{"formula": "amorphous InGeAsSe (atomic ratio In:Ge:As:Se = 9:10:29:52)", "xc": "r2SCAN+rVV10", "remark": "a learned potential made the glass; this method failed its lab check; its conductivities tend to be low", "Allen-Feldman thermal conductivity (600 K) [W/(m K)]": 0.156}
{"formula": "amorphous In75Zn25 oxide", "xc": "r2SCAN+rVV10", "remark": "a learned potential made the glass; this method failed its lab check; its conductivities tend to be low", "Allen-Feldman thermal conductivity (600 K) [W/(m K)]": 0.897}
{"formula": "amorphous As3Te2Se5", "xc": "r2SCAN+rVV10", "remark": "a learned potential made the glass; this method failed its lab check; its conductivities tend to be low", "Allen-Feldman thermal conductivity (600 K) [W/(m K)]": 0.146}
{"formula": "amorphous Si32.2Ba1.7O66.1", "xc": "r2SCAN+rVV10", "remark": "a learned potential made the glass; this method failed its lab check; its conductivities tend to be low", "Allen-Feldman thermal conductivity (600 K) [W/(m K)]": 1.11}
{"formula": "amorphous GeTeSe (atomic ratio Ge:Te:Se = 14:38:48)", "xc": "r2SCAN+rVV10", "remark": "a learned potential made the glass; this method failed its lab check; its conductivities tend to be low", "Allen-Feldman thermal conductivity (100 K) [W/(m K)]": 0.119, "Allen-Feldman thermal conductivity (150 K) [W/(m K)]": 0.124, "Allen-Feldman thermal conductivity (200 K) [W/(m K)]": 0.126, "Allen-Feldman thermal conductivity (250 K) [W/(m K)]": 0.126, "Allen-Feldman thermal conductivity (400 K) [W/(m K)]": 0.127, "Allen-Feldman thermal conductivity (500 K) [W/(m K)]": 0.128}
{"formula": "amorphous In35.7Zn5.3O58.9", "xc": "r2SCAN+rVV10", "remark": "a learned potential made the glass; this method failed its lab check; its conductivities tend to be low", "Allen-Feldman thermal conductivity (600 K) [W/(m K)]": 0.903}
{"formula": "amorphous Sb27Ga17Ge6Te50", "xc": "r2SCAN+rVV10", "remark": "a learned potential made the glass; this method failed its lab check; its conductivities tend to be low", "Allen-Feldman thermal conductivity (100 K) [W/(m K)]": 0.139, "Allen-Feldman thermal conductivity (150 K) [W/(m K)]": 0.145, "Allen-Feldman thermal conductivity (200 K) [W/(m K)]": 0.147, "Allen-Feldman thermal conductivity (250 K) [W/(m K)]": 0.148, "Allen-Feldman thermal conductivity (400 K) [W/(m K)]": 0.149, "Allen-Feldman thermal conductivity (500 K) [W/(m K)]": 0.149}
{"formula": "amorphous Ti30.3Si3O66.7", "xc": "r2SCAN+rVV10", "remark": "a learned potential made the glass; this method failed its lab check; its conductivities tend to be low", "Allen-Feldman thermal conductivity (100 K) [W/(m K)]": 0.505, "Allen-Feldman thermal conductivity (150 K) [W/(m K)]": 0.747, "Allen-Feldman thermal conductivity (200 K) [W/(m K)]": 0.924, "Allen-Feldman thermal conductivity (250 K) [W/(m K)]": 1.05, "Allen-Feldman thermal conductivity (400 K) [W/(m K)]": 1.26, "Allen-Feldman thermal conductivity (500 K) [W/(m K)]": 1.33}